First-principles data

Zn$_{2}$AgTlAs$_{2}$S$_{6}$ (space group I$\bar{4}$2m)
functional: r2SCAN meta-GGA
magnetic moment: 0.00 μB per formula unit

V$_{3}$Ti (space group Fm$\bar{3}$m)
functional: r2SCAN meta-GGA
magnetic moment per formula unit: 0.9 μB

Na$_{5}$KH$_{4}$F$_{2}$ (space group C2/m)
functional: r2SCAN+rVV10
total spin moment per formula unit: 0.00 μB

LiHTeO$_{4}$ (space group Pc)
functional: r2SCAN+rVV10
total spin moment: 0.00 μB/formula unit

Au$_{2}$GdCa$_{4}$ (space group P$\bar{1}$)
functional: PBE+U
total spin moment: 0.00 μB/formula unit

Rh$_{2}$Te$_{6}$O$_{15}$ (space group R$\bar{3}$)
functional: HSE06+D3
total magnetic moment: 0.00 μB/formula unit

Cr$_{4}$CdO$_{7}$ (space group C2/c)
functional: r2SCAN meta-GGA
remark: another spin order may be lower
magnetic moment: 12.0 μB per formula unit

Be$_{3}$PtTi$_{3}$Si$_{2}$ (space group P$\bar{6}$2m)
functional: r2SCAN meta-GGA
total magnetic moment per formula unit: 0.94 μB

Sn$_{2}$Ga$_{3}$FeSc$_{3}$ (space group P$\bar{6}$2m)
functional: r2SCAN meta-GGA
net moment per formula unit: 0.00 μB

CaMnF6 (space group P312)
functional: OFR2
remark: another spin order may be lower
net moment: 3.00 μB/formula unit

TiV (space group P4/nmm)
functional: r2SCAN meta-GGA
magnetic moment per formula unit: 0.00 μB

VOF2 (space group C2/c)
functional: v2-sregTM
remark: another spin order may be lower
total magnetic moment per formula unit: 1.0 μB